crystal & symmetry & system & method & Sommerfeld coefficient γ [mJ/(mol K²)] \\
\hline
tetragonal Co$_8$In & I4/mmm, #139 & (001) surface plane, 3.6 Å film & PBEsol+DMFT & 382.59 \\
ScTiAg4 & P4/mmm & - & PBEsol+DMFT & 19.440 \\
tetragonal Zr$_4$Cr$_2$IrRh & P4/mmm, #123 & - & PBEsol+DMFT & 23.552 \\
orthorhombic FeCoNiZnN & Pmmm, #47 & - & PBEsol+DMFT & 74.00 \\
orthorhombic Ru$_2$Co$_3$Ag$_3$ & Pmm2, #25 & - & PBEsol+DMFT & 100.80 \\
triclinic Cu$_2$SnSiBr$_{12}$ & P$\bar{1}$, #2 & - & PBEsol+DMFT & 39.23 \\
orthorhombic Co$_4$Ni & Immm, #71 & +1.6% biaxial strain in the (100) plane & PBEsol+DMFT & 87.05 \\
L12 Pd3Sn & Pm-3m & - & PBEsol+DMFT & 1.528 \\
Pd$_2$Ni & - & slab cut parallel to the (001) plane, about 12 Å thick ({110} on the underlying cubic axes), with Rh for the outermost Pd & PBEsol+DMFT & 31.68 \\
trigonal Co$_2$AgAl & P3m1, #156 & - & PBEsol+DMFT & 62.40 \\
tetragonal Mn$_5$B$_2$Si & I4/mcm, #140 & - & PBEsol+DMFT & 63.088 \\
tetragonal ZrPt$_2$Ni & I4/mmm, #139 & - & PBEsol+DMFT & 6.104 \\